First-principles data

| formula | space group | case | theory | result |
|---|---|---|---|---|
| Au2Pt11Ba23O36 | Pm | (110) facet | r²SCAN | E_surf 0.71 J m⁻² |
| GaSb3P6O24 | R3 | - | r²SCAN | powder SHG coefficient 0.10 pm/V; maximum SHG coefficient d for parallel pump and harmonic polarizations 0.12 pm/V; Miller's ratio 0.017 pm/V |
| Ni5SnS2 | I4/mmm | - | r2SCAN+rVV10 | mean Bader atomic volume of nickel 11.5 Å^3; mean Bader atomic volume of tin 14.7 Å^3; mean Bader atomic volume of sulfur 20.9 Å^3 |
| Zn4Cu2Mg | R-3m | (0001) facet, 18.5 Å film | SevenNet-0 (machine-learned potential) | E_surf 1.02 J m⁻² |